Simulation summary

| Formula | Space group | Functional | Remark | Largest principal hole effective mass (HSE06) [mₑ] |
|---|---|---|---|---|
| AgGaSi3H2Cl3 | C2/m | HSE | or more | 50 |